First-principles data

According to r2SCAN+rVV10, monoclinic IrI2Cl [C2/m] has an electron occupation of the 5d subshell per iridium atom of 7.7, an Ir 5d-band center vs. VBM (occupied states) of -2.54 eV, an electron occupation of the 5p subshell per iodine atom of 5.0, an I 5p-band center vs. VBM (occupied states) of -2.94 eV, an electron occupation of the 3p subshell per chlorine atom of 5.3 and a Cl 3p-band center vs. VBM (occupied states) of -4.08 eV.
According to DFT (r2SCAN), triclinic V2Se3 [P1] has an electron occupation of the 3d subshell per vanadium atom of 3.7, a V 3d-band center vs. VBM (occupied states) of -1.75 eV, an electron occupation of the 4p subshell per selenium atom of 4.6 and a Se 4p-band center vs. VBM (occupied states) of -3.10 eV.